First-principles data

Crystal & Space group & Functional & Vibrational entropy (50 K) [J/(mol K)] & Vibrational entropy (100 K) [J/(mol K)] & Vibrational entropy (200 K) [J/(mol K)] & Vibrational entropy (298 K) [J/(mol K)] & Vibrational entropy (600 K) [J/(mol K)] & Vibrational entropy (1000 K) [J/(mol K)] & experimental value \\
\hline
CsAgO & I4/mmm, tetragonal & r2SCAN+rVV10 & 25.5 & 54.9 & 93.9 & 119.7 & 169.2 & 206.7 & - \\
LuAlO3 & Pnma & DFT (r2SCAN) & 5.0 & 18.0 & 50.5 & 82.0 & 154.5 & 215.0 & - \\
In$_2$BP$_3$O$_{12}$ & P6$_3$/m, hexagonal & DFT (r2SCAN) & 23 & 79 & 193 & 292 & 524 & 729 & - \\
YCuSnSe$_3$ & P2$_1$/m, monoclinic & DFT (r2SCAN) & 40.8 & 104.4 & 193.8 & 250.8 & 353.4 & 429.6 & - \\
NbP & P$\bar{6}$m2, hexagonal & DFT (r2SCAN) & 1.4 & 8.4 & 27.6 & 43.4 & 75.6 & 100.4 & - \\
ordered Hg$_{0.5}$Zn$_{0.5}$Se & Cm, monoclinic & r2SCAN+rVV10 & 19.6 & 39.8 & 68.8 & 87.6 & 121.8 & 147.0 & - \\
chalcopyrite ZnGeAs$_2$ & - & DFT (r2SCAN) & 14.8 & 44.8 & 96.4 & 132.0 & 199.2 & 249.6 & standard entropy = 150.7 J/(mol K) \\
Pd(NO$_3$)$_2$ & P2$_1$/c, monoclinic & r2SCAN+rVV10 & 15.3 & 47.7 & 107.1 & 155.7 & 268.2 & 368.1 & - \\
Na$_4$GeO$_4$ & P$\bar{1}$, triclinic & DFT (r2SCAN) & 10.8 & 49.5 & 133.2 & 200.7 & 340.2 & 450.9 & - \\
Ba$_3$Pt$_4$Al$_4$ & Cmcm, orthorhombic & DFT (r2SCAN) & 91 & 201 & 353 & 454 & 640 & 779 & - \\
RbK2TlI4 & P2/m, #10 & r2SCAN+rVV10 & 124.0 & 238.4 & 370.4 & 448.8 & 587.2 & 688.8 & - \\
spinel Y2MgS4 & Fd-3m & DFT (r2SCAN) & 16.1 & 58.1 & 140.7 & 201.6 & 317.1 & 405.3 & - \\